Computed values

Task: estimate the HSE result for ZnNaAs [P6₃/mmc].
Answer: theoretical band gap Eg 1.2 eV

Q: What does DD-RSH-CAM with spin-orbit coupling give for V₂Zn₂O₇ [P1̄]?
A: The theoretical band gap Eg is 5.2 eV.

Q: What does r²SCAN give for Pd₃KRb₄F₁₂ [Im3̄m]?
A: The theoretical band gap Eg is 0.0 eV.

Task: estimate the HSE result for GaBi₂S₄Cl [C2/m].
Answer: theoretical band gap Eg 2.1 eV

Q: What does DSH give for Mg₂BaSi₂O₇ [C2/c] (+3% biaxial strain in the (001) plane)?
A: The theoretical band gap Eg is 8.5 eV.

Q: What does HSE give for BaSi2TeO8 [C2/m]?
A: The theoretical band gap Eg is 4.5 eV.

Q: What does HSE give for UKSe₃ [Pnma]?
A: The theoretical band gap Eg is 1.6 eV.

Task: estimate the HSE result for Cm₂RuH₆ [Fm3̄m].
Answer: theoretical band gap Eg 0.0 eV